DFT results

compound & space group & case & theory & result \\
\hline
Al7S10 & R32 & n-type carriers & r2SCAN + spin-orbit coupling & Seebeck coefficient α for a doping density of 1e+18/cm³ at room temperature -563 μV/K; Seebeck coefficient α for a doping density of 1e+19/cm³ at room temperature -366 μV/K; Seebeck coefficient α for a doping density of 1e+20/cm³ at room temperature -181 μV/K; Seebeck coefficient α for a doping density of 1e+21/cm³ at room temperature -30 μV/K \\
defect chalcopyrite Ga2S4Zn & I-4 & n-type carriers & r2SCAN + spin-orbit coupling & Seebeck coefficient α for a doping density of 1e+18/cm³ at room temperature -316 μV/K; Seebeck coefficient α for a doping density of 1e+19/cm³ at room temperature -138 μV/K; Seebeck coefficient α for a doping density of 1e+20/cm³ at room temperature -38 μV/K \\
PrAsO4 & I41/a & electrons & r2SCAN + spin-orbit coupling & Seebeck coefficient α for a doping density of 1e+18/cm³ at room temperature -551 μV/K; Seebeck coefficient α for a doping density of 1e+19/cm³ at room temperature -366 μV/K; Seebeck coefficient α for a doping density of 1e+20/cm³ at room temperature -226 μV/K; Seebeck coefficient α for a doping density of 1e+21/cm³ at room temperature -99 μV/K \\
AlO4Ta & Pbcn & n-type carriers & HSE06 + spin-orbit coupling & Seebeck coefficient α for a doping density of 1e+18/cm³ at room temperature -602 μV/K; Seebeck coefficient α for a doping density of 1e+19/cm³ at room temperature -405 μV/K; Seebeck coefficient α for a doping density of 1e+20/cm³ at room temperature -215 μV/K; Seebeck coefficient α for a doping density of 1e+21/cm³ at room temperature -61 μV/K \\